{"formula": "Cd2As3I", "sg": "C2/c", "xc": "r²SCAN+rVV10", "unit cell volume (Z = 4) [Å³]": 638.9}